First-principles data

compound, symmetry, functional, remark, result
BaCuTeF, P4/nmm, r2SCAN+rVV10, -, conventional cell volume (8 atoms) 180.6 Å³; volume per atom 22.58 Å³
In3NbS6 (indium niobium sulfide), C2/m, r2SCAN+rVV10, -, conventional cell volume (160 atoms) 3592 Å³
defect chalcopyrite ZnAl2Se4, -, r2SCAN, -, conventional cell volume 338.7 Å³; number of formula units Z 2
RuPtInSb, Cm, r2SCAN, -, conventional cell volume (Z = 4) 308.9 Å³; volume per atom 19.30 Å³
Au2InPdSb2 (gold indium palladium antimonide), R3m, HSE06, -, "conventional cell volume (hexagonal axes, 18 atoms) 414.1 Å³"
Ca4TeS3, I4/mmm, r2SCAN, -, conventional cell volume 409.0 Å³; number of formula units Z 2; volume per atom 25.56 Å³
Mg4ZrTiO8 (magnesium zirconium titanium oxide), P-1, rigid-ion Morse (force field), -, conventional cell volume 175.7 Å³; number of formula units Z 1; volume per atom 12.55 Å³
Pt-Co-Al compound Pt2CoAl3, P4/mmm, MACE-MPA-0 (machine-learned potential), -, conventional cell volume (Z = 1) 81.32 Å³
LaNi2P2 (lanthanum nickel phosphide), I4/mmm, r2SCAN, -, conventional cell volume (Z = 2) 160.8 Å³; volume per atom 16.08 Å³
EuMg2SbO6, R3, r2SCAN, -, conventional cell volume (hexagonal axes) 355.8 Å³; number of atoms in the cell 30
Ta2O5 (tantalum oxide), Cmmm, PET-MAD-S 1.6 (machine-learned potential), -, conventional cell volume 193.0 Å³; number of formula units Z 2
UPd2Ge2, I4/mmm, PBEsol, not the ground state, conventional cell volume 175.5 Å³; number of formula units Z 2
anti-ThCr2Si2-type La2BiO2, -, PBEsol, -, conventional cell volume (Z = 2) 228.2 Å³; volume per atom 22.82 Å³
Mg2Cd2O3S, P4/mmm, PBEsol, -, conventional cell volume (Z = 1) 107.8 Å³; volume per atom 13.47 Å³
Ni-Fe compound NiFe, Pm-3m, LDA, -, conventional cell volume (Z = 1) 21.34 Å³; volume per atom 10.67 Å³
LiMgGaO3 (lithium magnesium gallium oxide), Cmc21, r2SCAN+rVV10, -, conventional cell volume 263.0 Å³; number of atoms in the cell 24